First-principles data

calcium magnesium tungstate (Ca₂MgWO₆) [No. 87] by r2SCAN -> W–O nearest-neighbor distance 1.91 Å, Mg–O nearest-neighbor distance 2.01 Å, Ca–O nearest-neighbor distance 2.43 Å
Br5 Pa1 Zr1 [No. 11] by r²SCAN+rVV10 -> Zr–Br nearest-neighbor distance 2.72 Å, Pa–Br nearest-neighbor distance 2.94 Å